{"formula": "hexagonal Al₉FeMg₃Si₅", "sg": "#189", "xc": "r2SCAN meta-GGA", "superconducting pairing gap [meV]": 0.11, "London penetration depth λL [nm]": 78, "ξ [nm]": 660, "electronic heat capacity coefficient renormalised by electron-phonon coupling [mJ/(K² mol of formula units)]": 14, "DOS at EF summed over both spin channels [per eV per atom]": 0.23, "intraband plasma frequency Ωp [eV]": 3.1}
{"formula": "hexagonal Laves phase Ir₂Mg", "xc": "PBEsol + spin-orbit coupling", "superconducting pairing gap [meV]": 0.20, "relative width of the superconducting gap distribution [%]": 35, "London penetration depth λL [nm]": 68, "ξ [nm]": 230, "electronic heat capacity coefficient renormalised by electron-phonon coupling [mJ/(K² mol of formula units)]": 7.7, "DOS at EF summed over both spin channels [per eV per atom]": 0.71}
{"formula": "Rh3Pb2Se2", "sg": "R-3m", "xc": "PBEsol + spin-orbit coupling", "superconducting pairing gap [meV]": 0.14, "London penetration depth λL [nm]": 88, "ξ [nm]": 350, "electronic heat capacity coefficient renormalised by electron-phonon coupling [mJ/(K² mol of formula units)]": 12, "DOS at EF summed over both spin channels [per eV per atom]": 0.47, "intraband plasma frequency Ωp [eV]": 2.8}